DFT results

compound; space group; theory; result
SnSi₅; No. 8; PET-OMAD-S (machine-learned potential); unit-cell volume (Z = 2) 264.3 Å³
CaInLiS₃; No. 12; DFT (PBEsol); "unit-cell volume 470.8 Å³; number of formula units Z 4; volume per atom 19.62 Å³"
GeS₂-II; -; SevenNet-l3i5 (machine-learned potential); "unit-cell volume 304.0 Å³; number of formula units Z 4"
CdZn₄SeTe₄; No. 44; Stillinger-Weber (force field); "unit-cell volume 564.3 Å³; number of formula units Z 2"
Ag₃SiTe₃; No. 147; r²SCAN+rVV10; "unit-cell volume 394.5 Å³; number of atoms in the cell 14; volume per atom 28.18 Å³"
Ir₂CoNiCu₂Al₆; No. 107; r2SCAN meta-GGA; unit-cell volume (Z = 2) 303.1 Å³
VCd₃; No. 221; MACE-MPA-0 (machine-learned potential); "unit-cell volume 79.19 Å³; number of atoms in the cell 4; volume per atom 19.80 Å³"
Ta2O5; Cmmm; DFT (PBE); "unit-cell volume 196.2 Å³; number of formula units Z 2"
1T-NiTe2; P-3m1; PBE+D3(BJ); unit-cell volume (3 atoms) 65.32 Å³
MgAg₂SiS₄; No. 121; PET-OMat-S+D3(BJ) (machine-learned potential); unit-cell volume (16 atoms) 338.8 Å³
Li₂BiAsO₆; No. 83; DFT (PBEsol); unit-cell volume (10 atoms) 110.9 Å³
AgInTe₂; No. 160; PET-OMat-S (machine-learned potential); unit-cell volume (hexagonal axes, 12 atoms) 423.7 Å³
Fr₂NbOF₅; No. 107; r2SCAN meta-GGA; unit-cell volume (18 atoms) 413.5 Å³
InGa3AlP4As; Cm; GFN1-xTB (tight binding); "unit-cell volume 456.5 Å³; number of atoms in the cell 20"
LiNbF₆; No. 225; HSE06 hybrid DFT; "unit-cell volume 483.2 Å³; number of atoms in the cell 32; volume per atom 15.10 Å³"
Hf₂WC₂N; No. 44; r²SCAN+SOC; "unit-cell volume (12 atoms) 137.9 Å³; volume per atom 11.49 Å³"